## InBNP (R3m, no. 160)
PET-OMAD-S (machine-learned potential) results
cell volume V (hexagonal axes): 164.8 Å³
number of formula units Z: 3

## Cr2Ge3O9 (C2/c)
DFT-r2SCAN results
cell volume V: 532.0 Å³
number of atoms in the cell: 56

## hollandite titania (I4/m, no. 87)
DFT-r2SCAN results
unit cell volume (24 atoms): 308.8 Å³

## Zn2Hg3SeTe4 (Immm, no. 71)
DFT-PBEsol results
cell volume: 491.0 Å³
number of formula units Z: 2

## L21 TiPd2Al
TM results
conventional cell volume: 237.7 Å³
number of atoms in the cell: 16
volume per atom: 14.86 Å³

## Cu2AgP2 (Cmcm, no. 63)
r2SCAN+rVV10 results
cell volume: 334.6 Å³
number of atoms in the cell: 20

## Sb2SnSe5 (P1, no. 1)
rVV10 results
volume of the conventional unit cell (Z = 1): 266.1 Å³

## Sr2SnPbO6 (Fm-3m, no. 225)
DFT-r2SCAN results
unit-cell volume (40 atoms): 571.7 Å³
volume per atom: 14.29 Å³

## Ba2S3 (C2/c)
DFT-r2SCAN results
unit cell volume (20 atoms): 607.2 Å³

## B19 MoPt
PET-OMAD-S (machine-learned potential) results
unit cell volume (Z = 2): 59.44 Å³

## TlPuH2Br8 (P-1, no. 2)
r2SCAN+rVV10 results
cell volume: 374.4 Å³
number of formula units Z: 1

## Zr3VZn8 (R3m, no. 160)
DFT-r2SCAN results
cell volume V (hexagonal axes, Z = 3): 573.8 Å³

## C10H12As2O8S2 (P-1, no. 2)
r2SCAN+D3(BJ) results
unit-cell volume: 355.4 Å³
number of formula units Z: 1

## Sc12Cu5Sn (Immm)
DFT-r2SCAN results
unit cell volume: 740.2 Å³
number of atoms in the cell: 36
volume per atom: 20.56 Å³

## Ni3Si (Pm-3m)
rVV10 results
unit-cell volume (4 atoms): 43.76 Å³

## Hg4Ti6Ta4O25 (P-1)
r2SCAN+U results
volume of the unit cell: 987.5 Å³
number of atoms in the cell: 78

## Rb2Na2Pb4Sb3As (Cm, no. 8)
PET-MAD-S 1.6 (machine-learned potential) results
volume of the unit cell: 849.8 Å³
number of formula units Z: 2

## Sn2SiO4 (P2, no. 3)
r2SCAN+rVV10 results
cell volume (Z = 9): 953.8 Å³

## Zr2Ga (I4/mcm, no. 140)
vdW-DF2 results
unit cell volume (12 atoms): 259.9 Å³

## L12 Pt3Ga (Pm-3m, no. 221)
DFT-PBEsol results
cell volume V: 58.73 Å³
number of atoms in the cell: 4

## Ir3Fe3Ni (Cmcm, no. 63)
DFT-r2SCAN results
remark: not the ground state; doubtful
unit cell volume (Z = 4): 361.4 Å³
volume per atom: 12.91 Å³

## Pb2CGe (P6_3mc, no. 186)
PBE+D3(BJ) results
volume of the conventional unit cell (8 atoms): 203.7 Å³
volume per atom: 25.47 Å³

## Ir3Cu5 (P4/n, no. 85)
DFT-r2SCAN results
unit cell volume: 410.2 Å³
number of formula units Z: 4

## HfTi4Ru3 (Im-3m, no. 229)
DFT-r2SCAN results
volume of the conventional unit cell: 246.7 Å³
number of formula units Z: 2

## CoAg (P-6m2, no. 187)
SevenNet-l3i5 (machine-learned potential) results
volume of the conventional unit cell (Z = 1): 29.18 Å³

## HfTaCSb (P6_3mc, no. 186)
DFT-HSE06 results
volume of the conventional unit cell: 131.3 Å³
number of formula units Z: 2

## BaSrGe4P4 (P2/m, no. 10)
DFT (LDA) results
volume of the unit cell: 216.3 Å³
number of formula units Z: 1

## LiTi3O4 (C2/m)
DFT-r2SCAN results
unit-cell volume (Z = 2): 146.7 Å³

## CsY16Ni14Bi14Te4 (Pm, no. 6)
r2SCAN+rVV10 results
volume of the unit cell: 1237 Å³
number of formula units Z: 1

## CaAlCl5 (C2/c, no. 15)
MACE-MPA-0 (machine-learned potential) results
cell volume V (28 atoms): 735.3 Å³

## TaRu7 (P-6m2, no. 187)
DFT-PBEsol results
unit cell volume: 110.6 Å³
number of atoms in the cell: 8
volume per atom: 13.82 Å³

## ZrCu2Al5 (I4/mmm, no. 139)
DFT-r2SCAN results
cell volume V: 240.3 Å³
number of formula units Z: 2
volume per atom: 15.02 Å³